HSE06 run on orthorhombic Rb3InSb2 [Ibam] finished: calculated band-gap energy = 1.22 eV
r2SCAN+U run on cubic Cu3ZnNi4O12 [Im-3] finished: number of electrons in occupied 3d states per Cu atom = 9.1, mean energy of the filled copper 3d states measured from the Fermi level = -4.22 eV, number of electrons in occupied 3d states per Zn atom = 10, mean energy of the filled zinc 3d states measured from the Fermi level = -5.52 eV, number of electrons in occupied 3d states per Ni atom = 8.0, mean energy of the filled nickel 3d states measured from the Fermi level = -3.83 eV
r2SCAN run on tetragonal LaPdBeN [P4/nmm] finished: imaginary part of the interband dielectric function at 3 eV = 11, imaginary part of the interband dielectric function at 5 eV = 6.4
r2SCAN+rVV10 run on monoclinic Tl3YU2Se6 [C2/m] finished: dNN(Y–Se) = 2.88 angstrom, dNN(U–Se) = 2.94 angstrom, dNN(Tl–Se) = 3.29 angstrom
r2SCAN run on orthorhombic TiW5Cr6 [Immm] finished: saturation magnetization = 0.11 T, spin polarisation P(EF) = -34 %
r2SCAN+rVV10 run on orthorhombic CsRb2AgS2 [Pnnm] finished: mean atoms-in-molecules (AIM) basin volume for Cs = 37.5 Å^3, mean atoms-in-molecules (AIM) basin volume for Rb = 28.1 Å^3, mean atoms-in-molecules (AIM) basin volume for Ag = 32.5 Å^3, mean atoms-in-molecules (AIM) basin volume for S = 37.6 Å^3
r2SCAN+rVV10 run on orthorhombic Ag2Te2Se5 [Ima2] finished: zz component of the Ag electric-field-gradient tensor in its principal axis system = 10.5 ×10²¹ V/m², Ag quadrupolar asymmetry parameter ηQ = 0.41
r2SCAN+SOC run on tetragonal strontium orthostannate [P42/ncm] finished: spin splitting of the valence band = 0.00 meV, spin-splitting coefficient αVB = 0.00 eV Å, spin-orbit-induced spin splitting in the conduction band = 0.00 meV, spin-splitting coefficient αCB = 0.00 eV Å
r2SCAN run on tetragonal SrPd4In8 [I4/mmm] finished: imaginary part of the interband dielectric function at 3 eV = 12, imaginary part of the interband dielectric function at 5 eV = 6.4
r2SCAN run on tetragonal Sc5IrPd4 [P4/mmm] finished: Sc 3d PDOS at EF (states/eV/Sc atom) = 0.56, Ir 5d PDOS at EF (states/eV/Ir atom) = 0.43, Pd 4d PDOS at EF (states/eV/Pd atom) = 0.19
r2SCAN run on rhombohedral K3Ac3NpO8 [R-3m] finished: conduction-band density-of-states effective mass = 4.2 mₑ, conduction-band effective DOS at 300 K = 2.2e+20 cm⁻³, energy separation to the next conduction band of the same spin = 0.07 eV, ΔE from CBM to opposite-spin CBM = 0.17 eV, mh* = 24 mₑ, hole DOS effective mass = 16 mₑ
r2SCAN+rVV10 run on rhombohedral CdGe3Se4 [R-3m] finished: D_calc = 5.41 g/cm3, cohesive energy = 3.32 eV/atom